Calculated properties

rhombohedral CoCu4(0001) (#166), 10.3 Å slab | PBEsol+DMFT | Sommerfeld parameter γ: 43.340 mJ/(mol K²)
rhombohedral CuNi3 (#166) | PBEsol+DMFT | Sommerfeld parameter γ: 71.88 mJ/(mol K²)
tetragonal Ag2TiV3Zr6 (#107) | PBEsol+DMFT | Sommerfeld parameter γ: 64.36 mJ/(mol K²)
RhAl5 (P-3m1) | PBEsol+DMFT | Sommerfeld parameter γ: 6.972 mJ/(mol K²)